DFT results

Formula, Symmetry, Functional, Result
carlinite (Tl2S), -, r²SCAN, "unit cell volume (hexagonal axes, 81 atoms) 2479 Å³; volume per atom 30.61 Å³"
Li2CdSiSe2STe, #8, PET-MAD-S 1.6 (machine-learned potential), unit-cell volume (16 atoms) 390.5 Å³
CdZnTe2, #115, PET-MAD-S 1.6 (machine-learned potential), conventional cell volume 126.8 Å³; number of formula units Z 1
CoSbO4, #74, PBEsol, volume of the unit cell 289.8 Å³; number of formula units Z 4
Y6Mg23Si, #225, r²SCAN, conventional cell volume 2922 Å³; number of formula units Z 4
Ti4InC2As, #187, HSE06, conventional cell volume (Z = 1) 111.7 Å³
Be4OF6, #146, r²SCAN+rVV10, "unit cell volume (hexagonal axes, Z = 3) 296.0 Å³"
Ag13Al5, #6, r²SCAN, conventional cell volume (Z = 1) 298.8 Å³